| compound | space group | system | theory | remark | surface energy [J/m2] | lab value |
|---|---|---|---|---|---|---|
| gamma-Si3N4 | Fd-3m | (210) surface | DFT (r2SCAN) | - | 3.18 | Si3N4 (phase not stated): mean surface energy = 1.8 J/m² (clean powder) |
| Li4P2O8·4H2O | P21/c | (100) surface, ending in H over LiO | DFT (r2SCAN) | - | 0.29 | - |
| orthorhombic CGaV3 | Cmcm, No. 63 | (1 1 0) surface plane, 8.5 Å thick film | hybrid DFT (HSE06) | doubtful: it includes the strain energy of another functional's geometry | 2.98 | - |
| tetragonal AsTiV | P4/nmm, No. 129 | (1 0 0) surface plane, 8.9 Å thick film | r²SCAN+D3(BJ)+SOC | - | 2.58 | - |
| BaNb8O14 | Pbam | (010) surface, ending in O over half a plane of O and 2 Nb | DFT (r2SCAN) | - | 1.50 | - |
| tetragonal Mo4TaW4 | I4/mmm, No. 139 | (1 0 0) surface plane, 9.5 Å thick film | hybrid DFT (HSE06) | doubtful: it includes the strain energy of another functional's geometry | 4.08 | - |
| Li16Zn8Al16Se37S2 | P1 | (11-1) surface | r²SCAN+rVV10 | perhaps lowered by a distortion | 0.66 | - |
| hexagonal AuNdSn | P63mc, No. 186 | (10-10) surface plane, top layer half a plane of Nd, then AuSn | DFT (r2SCAN) | - | 1.30 | - |
| monoclinic dibismuth tetroxide | C2/c, No. 15 | (1 1 0) surface plane, 5.9 Å thick film | SevenNet-l3i5 (machine-learned potential) | - | 0.83 | - |
| BaCu2O2 | I41/amd | (100) surface | DFT (r2SCAN) | may be polar | 0.86 | - |
| serrabrancaite (MnPO4·H2O) | - | (1 1 1) surface plane, top layer O, then O | r²SCAN+U | - | 0.70 | - |
| Rb2HgZn2GeTe6 | C2/c | (110) surface | DFT (r2SCAN) | - | 0.23 | - |